At the r2SCAN meta-GGA level, monoclinic Au3C3Hf2Ti4 in C2/c, No. 15 shows a states at the Fermi level of 0.60 per eV per atom.
At the r2SCAN meta-GGA level, orthorhombic Cu2IrS4 in Imma, No. 74 shows a states at the Fermi level of 0.67 per eV per atom.
At the r2SCAN meta-GGA level, cubic Ba3Si23 in Pm-3n, No. 223 shows a states at the Fermi level of 0.45 per eV per atom.
At the r2SCAN+U level, tetragonal Ba2FeInO6 in P4/mmm, No. 123 shows a states at the Fermi level of 0.45 per eV per atom.
According to r2SCAN meta-GGA, orthorhombic Al2NiSi in Pnma, No. 62 has a states at the Fermi level of 0.23 per eV per atom.
According to r2SCAN meta-GGA, cubic CoLa3Mg in Pm-3m, No. 221 has a states at the Fermi level of 1.18 per eV per atom.
According to r2SCAN meta-GGA, orthorhombic HfMg14Zn in Amm2, No. 38 has a states at the Fermi level of 0.40 per eV per atom.
According to r2SCAN meta-GGA, tetragonal Ba2PtSn4Zn3 in P-4m2, No. 115 has a states at the Fermi level of 0.40 per eV per atom.
At the r2SCAN meta-GGA level, Ni5Pt6 in P2/m shows a states at the Fermi level of 0.89 per eV per atom.
At the r2SCAN+rVV10 level, monoclinic Ba6N3Te in P21/m, No. 11 shows a states at the Fermi level of 0.10 per eV per atom.
According to r2SCAN meta-GGA, tetragonal MgS4Sc8 in I4/m, No. 87 has a states at the Fermi level of 0.63 per eV per atom.
At the r2SCAN meta-GGA level, Ta4Rh5Zn in P4/mmm shows a states at the Fermi level of 0.73 per eV per atom.
According to r2SCAN meta-GGA, tetragonal Au4BiPd3 in I4/mmm, No. 139 has a states at the Fermi level of 0.36 per eV per atom.
According to r2SCAN meta-GGA, tetragonal AgMnZn in P4/nmm, No. 129 has a states at the Fermi level of 0.41 per eV per atom.
At the r2SCAN meta-GGA level, cubic MnNbRuZn in F-43m, No. 216 shows a states at the Fermi level of 0.59 per eV per atom.
According to r2SCAN meta-GGA, Mg2Pd3Pt in Cmmm has a states at the Fermi level of 0.42 per eV per atom.